crystal	symmetry	functional	remark	result
Na3AgSn2(OH)2F10	P1	DFT-r2SCAN	-	volume of the unit cell (Z = 1) 263.8 Å³
NbNBr	Pmn2$_1$, orthorhombic	r²SCAN+D3(BJ)	-	volume of the unit cell (6 atoms) 127.9 Å³
Fe	Fm$\bar{3}$m, cubic	r²SCAN+rVV10	doubtful	volume of the unit cell (4 atoms) 39.47 Å³
Ca2IrRhGa	C2	DFT-r2SCAN	-	volume of the unit cell 203.2 Å³; number of formula units Z 2; volume per atom 20.32 Å³
TiGeO$_4$	Cmmm, orthorhombic	SevenNet-0 (machine-learned potential)	-	volume of the unit cell 123.0 Å³; number of formula units Z 2; volume per atom 10.25 Å³
Ti$_4$C$_2$BiS	P$\bar{6}$m2, hexagonal	DFT-r2SCAN	-	volume of the unit cell (8 atoms) 113.4 Å³
BC8 Si	-	DFT-PBE	-	volume of the unit cell (16 atoms) 296.2 Å³
Na$_3$RhH$_4$	I4/mmm, tetragonal	PBE0	-	volume of the unit cell 192.8 Å³; number of formula units Z 2
RbScO$_2$	I$\bar{4}$2d, tetragonal	DFT-HSE06	-	volume of the unit cell (16 atoms) 308.8 Å³
ordered Cd$_{0.5}$Zn$_{0.5}$S	P3m1, trigonal	MACE-MPA-0 (machine-learned potential)	-	volume of the unit cell 92.53 Å³; number of atoms in the cell 4
CuZnV$_2$O$_6$	C2/c, monoclinic	r²SCAN+U	-	volume of the unit cell (Z = 8) 969.6 Å³
SiC$_3$	C2, monoclinic	GFN1-xTB (tight binding)	-	volume of the unit cell 191.1 Å³; number of formula units Z 6
HgS	R3m, rhombohedral	DFT-PBEsol	-	volume of the unit cell (hexagonal axes) 766.1 Å³; number of atoms in the cell 30; volume per atom 25.54 Å³
MgSnSSe	R3m, rhombohedral	DFT-PBEsol	-	volume of the unit cell (hexagonal axes, Z = 3) 272.7 Å³
Li$_2$ZrIn	Fm$\bar{3}$m, cubic	DFT-r2SCAN	-	volume of the unit cell (Z = 4) 278.9 Å³; volume per atom 17.43 Å³
LaNi$_5$Ge$_3$	Cmcm, orthorhombic	DFT-r2SCAN	-	volume of the unit cell (36 atoms) 534.6 Å³
defect chalcopyrite CdIn$_2$Te$_4$	-	DFT-PBEsol	-	volume of the unit cell (14 atoms) 482.7 Å³; volume per atom 34.48 Å³
Hg$_3$SeTe$_2$	C222$_1$, orthorhombic	DFT-PBEsol	-	volume of the unit cell (24 atoms) 783.3 Å³
In4PSb3	Pmm2	DFT (LDA)	-	volume of the unit cell 250.5 Å³; number of formula units Z 1; volume per atom 31.31 Å³
Hg$_2$BiBr	R$\bar{3}$m, rhombohedral	DFT-PBE	-	volume of the unit cell (hexagonal axes, 12 atoms) 375.5 Å³; volume per atom 31.29 Å³
CeIr2Sn2	P4/nmm	DFT-PBEsol	-	volume of the unit cell (10 atoms) 209.6 Å³
Pb$_2$HfSnO$_6$	C2/m, monoclinic	DFT-r2SCAN	-	volume of the unit cell 273.9 Å³; number of formula units Z 2
HfNbNi$_2$	Pm, monoclinic	DFT-r2SCAN	-	volume of the unit cell 762.3 Å³; number of formula units Z 13; volume per atom 14.66 Å³
CaPdAlSi$_2$	I$\bar{4}$m2, tetragonal	HSE12s	-	volume of the unit cell 175.5 Å³; number of formula units Z 2